First-principles data

r²SCAN run on La3Rh3Ga8 (C2/m) finished: d_NN(Rh–Ga) = 2.53 Å, d_NN(La–Ga) = 3.03 Å
r²SCAN run on Ga3Au5Ca4 (Cm) finished: d_NN(Au–Ga) = 2.57 Å, d_NN(Ca–Au) = 3.05 Å, d_NN(Ca–Ga) = 3.12 Å
r2SCAN+rVV10 run on InLa3Tl4S8 (R-3m) finished: d_NN(In–S) = 2.73 Å, d_NN(La–S) = 2.86 Å, d_NN(Tl–S) = 3.20 Å
r²SCAN run on Zr4GeC2S (P-6m2) finished: d_NN(Zr–C) = 2.32 Å, d_NN(Zr–S) = 2.68 Å, d_NN(Zr–Ge) = 2.90 Å
r2SCAN+rVV10 run on Sr4Sb2S (Cmce) finished: d_NN(Sr–S) = 2.80 Å, d_NN(Sr–Sb) = 3.26 Å
r²SCAN run on Ag2Ba8Si (Cm) finished: d_NN(Ba–Si) = 3.34 Å, d_NN(Ba–Ag) = 3.35 Å
r2SCAN+U run on KMnCO3F (P-6c2) finished: d_NN(C–O) = 1.29 Å, d_NN(Mn–F) = 2.11 Å, d_NN(K–O) = 2.78 Å
r²SCAN run on Tb3WB7 (Cmcm) finished: distance between nearest boron atoms = 1.80 Å, d_NN(W–B) = 2.33 Å, d_NN(Tb–B) = 2.65 Å
r²SCAN run on BeNdRbF6 (P21/m) finished: d_NN(Be–F) = 1.54 Å, d_NN(Nd–F) = 2.35 Å, d_NN(Rb–F) = 2.86 Å
r2SCAN+rVV10 run on GaYI4 (C2/m) finished: d_NN(Y–I) = 2.97 Å, d_NN(Ga–I) = 3.20 Å
r²SCAN run on VScO4 (Cmcm) finished: d_NN(V–O) = 1.66 Å, d_NN(Sc–O) = 2.08 Å
r2SCAN+rVV10 run on Ba2CaYTe4 (P2/m) finished: d_NN(Y–Te) = 3.13 Å, d_NN(Ca–Te) = 3.18 Å, d_NN(Ba–Te) = 3.42 Å
r²SCAN run on PrNaS2 (R-3m) finished: d_NN(Pr–S) = 2.87 Å, d_NN(Na–S) = 2.97 Å
r²SCAN run on Mo2Nb6Ta (C2/m) finished: d_NN(Nb–Mo) = 2.77 Å, distance between nearest niobium atoms = 2.78 Å, d_NN(Ta–Mo) = 2.79 Å
r2SCAN+U run on InCoTeO6 (P312) finished: d_NN(Co–O) = 1.90 Å, d_NN(Te–O) = 1.93 Å, d_NN(In–O) = 2.19 Å
r²SCAN run on Ca3AgSi3 (C2/m) finished: distance between nearest silicon atoms = 2.36 Å, d_NN(Ag–Si) = 2.61 Å, d_NN(Ca–Si) = 3.07 Å
r2SCAN+rVV10 run on Bi3Ca6P (C2/m) finished: d_NN(Ca–P) = 2.77 Å, d_NN(Ca–Bi) = 3.03 Å
r²SCAN run on Hf6Rb2O13 (C2/m) finished: d_NN(Hf–O) = 1.92 Å, d_NN(Rb–O) = 2.86 Å
r2SCAN+rVV10 run on K2TiBr4Cl2 (C2/m) finished: d_NN(Ti–Cl) = 2.32 Å, d_NN(Ti–Br) = 2.52 Å, d_NN(K–Cl) = 3.18 Å
r2SCAN+U run on Rb7DyFe6O34P8 (P-1) finished: d_NN(P–O) = 1.53 Å, d_NN(Fe–O) = 1.89 Å, d_NN(Dy–O) = 2.22 Å, d_NN(Rb–O) = 2.78 Å
r²SCAN run on Ru2Ho2O7 (Fd-3m) finished: d_NN(Ru–O) = 1.99 Å, d_NN(Ho–O) = 2.19 Å
r²SCAN run on AlZn2Au4Ag (R-3m) finished: d_NN(Au–Al) = 2.58 Å, d_NN(Au–Zn) = 2.66 Å, d_NN(Ag–Au) = 2.83 Å
r²SCAN run on In3IrRh2Y3 (P-62m) finished: d_NN(Ir–In) = 2.76 Å, d_NN(Rh–In) = 2.81 Å, d_NN(Y–Rh) = 3.01 Å
r2SCAN+rVV10 run on ZrBi2Rb3Te6 (C2/m) finished: d_NN(Zr–Te) = 2.98 Å, d_NN(Bi–Te) = 3.14 Å, d_NN(Rb–Te) = 3.59 Å